Computed values

## TlHgVO5 (C2/c)
r2SCAN results
ηQ(Tl): 0.28
electric field gradient Vzz at V: 1.25 ×10²¹ V/m²
ηQ(V): 0.60
magnitude of the V quadrupole coupling constant: 1.57 MHz
highest V NQR frequency: 0.325 MHz

## YCu3O4 (Pm-3n, #223)
r²SCAN+U results
ηQ(O): 0.00
magnitude of the O quadrupole coupling constant: 3.26 MHz
highest O NQR frequency: 0.977 MHz

## CuZnAl4 (I41/amd, #141)
r2SCAN results
ηQ(Al): 0.93
magnitude of the Al quadrupole coupling constant: 2.45 MHz
highest Al NQR frequency: 0.655 MHz

## MoIr2Zn (P4/mmm)
r2SCAN results
ηQ(Mo): 0.00
electric field gradient Vzz at Zn: -0.72 ×10²¹ V/m²
ηQ(Zn): 0.00

## CoPt3 (R-3m)
r2SCAN results
ηQ(Co): 0.00

## NaLiHg2Cl6 (R-3)
r²SCAN+rVV10 results
ηQ(Cl): 0.16
magnitude of the Cl quadrupole coupling constant: 32.0 MHz
highest Cl NQR frequency: 16.1 MHz

## Hf2Co3Pt3 (Pmmm, #47)
r2SCAN results
ηQ(Hf): 0.93

## Sr2Au2BiP (P-6m2, #187)
r²SCAN+rVV10 results
ηQ(Bi): 0.00
electric field gradient Vzz at P: -9.95 ×10²¹ V/m²
ηQ(P): 0.00

## KLi2Cu2As2 (R-3m, #166)
r2SCAN results
ηQ(Cu): 0.00
magnitude of the Cu quadrupole coupling constant: 15.8 MHz
highest Cu NQR frequency: 7.91 MHz
electric field gradient Vzz at As: -9.33 ×10²¹ V/m²
ηQ(As): 0.00
magnitude of the As quadrupole coupling constant: 70.2 MHz

## CsLiSbCl6 (P312, #149)
r²SCAN+rVV10 results
ηQ(Sb): 0.00
magnitude of the Sb quadrupole coupling constant: 4.90 MHz
highest Sb NQR frequency: 1.47 MHz
electric field gradient Vzz at Cl: 17.1 ×10²¹ V/m²
ηQ(Cl): 0.16
magnitude of the Cl quadrupole coupling constant: 33.8 MHz